[r2SCAN+rVV10] SrCaN [C2/m]: elastic stiffness constant C11 = 47.5 GPa, elastic stiffness constant C12 = 6.4 GPa, elastic stiffness constant C13 = 10.9 GPa, elastic stiffness constant C22 = 89.3 GPa, elastic stiffness constant C23 = 25.5 GPa, elastic stiffness constant C33 = 81.4 GPa
[DFT-r2SCAN] Y₆C₂PS₃ [C2/m]: elastic stiffness constant C46 = 16.1 GPa
[DFT-r2SCAN] Y₂BC₂ [I4/mmm]: elastic stiffness constant C11 = 258 GPa, elastic stiffness constant C12 = 70.5 GPa, elastic stiffness constant C13 = 29.1 GPa, elastic stiffness constant C33 = 321 GPa, elastic stiffness constant C44 = 5.1 GPa, elastic stiffness constant C66 = 112 GPa
[r2SCAN+rVV10] IrV₂S₆ [P-1]: elastic stiffness constant C44 = 33.8 GPa, elastic stiffness constant C55 = 45.5 GPa, elastic stiffness constant C66 = 22.1 GPa, elastic stiffness constant C14 = -9.0 GPa, elastic stiffness constant C15 = -0.7 GPa, elastic stiffness constant C16 = 0.1 GPa
[DFT-r2SCAN] InAl₃N₄ [Cm]: elastic stiffness constant C11 = 330 GPa, elastic stiffness constant C12 = 107 GPa, elastic stiffness constant C13 = 125 GPa, elastic stiffness constant C22 = 341 GPa, elastic stiffness constant C23 = 119 GPa, elastic stiffness constant C33 = 326 GPa
[DFT-r2SCAN] Sc₂SnN [R-3m]: elastic stiffness constant C11 = 230 GPa, elastic stiffness constant C12 = 63.2 GPa, elastic stiffness constant C13 = 55.7 GPa, elastic stiffness constant C33 = 233 GPa, elastic stiffness constant C44 = 64.1 GPa, elastic stiffness constant C14 = 13.1 GPa
[DFT-r2SCAN] Cu₈ZnAl₂ [P-1]: elastic stiffness constant C11 = 249 GPa, elastic stiffness constant C12 = 107 GPa, elastic stiffness constant C13 = 86.7 GPa, elastic stiffness constant C22 = 224 GPa, elastic stiffness constant C23 = 116 GPa, elastic stiffness constant C33 = 240 GPa
[r2SCAN+rVV10] La₂AsN [P2/c]: elastic stiffness constant C11 = 99.2 GPa, elastic stiffness constant C12 = 18.6 GPa, elastic stiffness constant C13 = 25.3 GPa, elastic stiffness constant C22 = 105 GPa, elastic stiffness constant C23 = 24.0 GPa, elastic stiffness constant C33 = 153 GPa
[r2SCAN+rVV10] C₁₆H₂₂N₂ [P-1]: elastic stiffness constant C24 = -0.9 GPa, elastic stiffness constant C25 = 1.1 GPa, elastic stiffness constant C26 = 0.3 GPa, elastic stiffness constant C34 = 2.4 GPa, elastic stiffness constant C35 = -1.0 GPa, elastic stiffness constant C36 = -0.5 GPa
[r2SCAN+rVV10] BaYCuTeSe₂ [Cmcm] (remark: elastically unstable): elastic stiffness constant C11 = 107 GPa, elastic stiffness constant C12 = 31.8 GPa, elastic stiffness constant C13 = 14.7 GPa, elastic stiffness constant C22 = 59.1 GPa, elastic stiffness constant C23 = 23.0 GPa, elastic stiffness constant C33 = 86.2 GPa
[r2SCAN+U] Mg₂Ni₉O₁₃ [C2/m]: elastic stiffness constant C11 = 323 GPa, elastic stiffness constant C12 = 121 GPa, elastic stiffness constant C13 = 127 GPa, elastic stiffness constant C22 = 331 GPa, elastic stiffness constant C23 = 116 GPa, elastic stiffness constant C33 = 286 GPa
[DFT-r2SCAN] Ni₂AuSn₂Sb₂ [R-3m]: elastic stiffness constant C11 = 137 GPa, elastic stiffness constant C12 = 76.7 GPa, elastic stiffness constant C13 = 75.3 GPa, elastic stiffness constant C33 = 155 GPa, elastic stiffness constant C44 = 33.1 GPa, elastic stiffness constant C14 = -15.6 GPa
[DFT-r2SCAN] Zr6AgAu [I4/mmm]: elastic stiffness constant C11 = 147 GPa, elastic stiffness constant C12 = 86.4 GPa, elastic stiffness constant C13 = 94.0 GPa, elastic stiffness constant C33 = 143 GPa, elastic stiffness constant C44 = 69.2 GPa, elastic stiffness constant C66 = 64.9 GPa
[DFT-r2SCAN] Hf5Zr5Sn6 [Amm2]: elastic stiffness constant C11 = 233 GPa, elastic stiffness constant C12 = 45.9 GPa, elastic stiffness constant C13 = 46.3 GPa, elastic stiffness constant C22 = 207 GPa, elastic stiffness constant C23 = 108 GPa, elastic stiffness constant C33 = 207 GPa
[r2SCAN+rVV10] Sr5Ag2Bi5 [C2/m]: elastic stiffness constant C11 = 82.7 GPa, elastic stiffness constant C12 = 24.0 GPa, elastic stiffness constant C13 = 25.2 GPa, elastic stiffness constant C22 = 73.9 GPa, elastic stiffness constant C23 = 26.5 GPa, elastic stiffness constant C33 = 49.3 GPa
[r2SCAN+rVV10] C14H9ClN2 [P21]: elastic stiffness constant C46 = 4.1 GPa
[DFT-r2SCAN] YRh2PtB [P4/mmm]: elastic stiffness constant C11 = 329 GPa, elastic stiffness constant C12 = 137 GPa, elastic stiffness constant C13 = 118 GPa, elastic stiffness constant C33 = 376 GPa, elastic stiffness constant C44 = 56.2 GPa, elastic stiffness constant C66 = 88.3 GPa
[r2SCAN+rVV10] RhS₄ [P2₁/c]: elastic stiffness constant C46 = 0.3 GPa
[DFT-r2SCAN] AgSeS [P2/m]: elastic stiffness constant C46 = -0.6 GPa
[DFT-r2SCAN] Al₄SiO₈ [C2/m]: elastic stiffness constant C46 = 0.8 GPa
[DFT-r2SCAN] Sc2VRu3 [Cmmm]: elastic stiffness constant C11 = 303 GPa, elastic stiffness constant C12 = 156 GPa, elastic stiffness constant C13 = 103 GPa, elastic stiffness constant C22 = 303 GPa, elastic stiffness constant C23 = 104 GPa, elastic stiffness constant C33 = 328 GPa
[DFT-r2SCAN] AgBiSF₂ [Cmcm] (remark: elastically unstable): elastic stiffness constant C44 = 32.1 GPa, elastic stiffness constant C55 = 22.9 GPa, elastic stiffness constant C66 = -7.2 GPa
[r2SCAN+rVV10] C₃H₅NO₃ [P2₁/c]: elastic stiffness constant C11 = 125 GPa, elastic stiffness constant C12 = 2.2 GPa, elastic stiffness constant C13 = 2.9 GPa, elastic stiffness constant C22 = 32.0 GPa, elastic stiffness constant C23 = 12.1 GPa, elastic stiffness constant C33 = 23.0 GPa
[r2SCAN+U] BaCo(CO₃)₂ [P-1]: elastic stiffness constant C24 = 13.4 GPa, elastic stiffness constant C25 = -8.7 GPa, elastic stiffness constant C26 = 1.5 GPa, elastic stiffness constant C34 = -0.4 GPa, elastic stiffness constant C35 = 0.3 GPa, elastic stiffness constant C36 = -1.2 GPa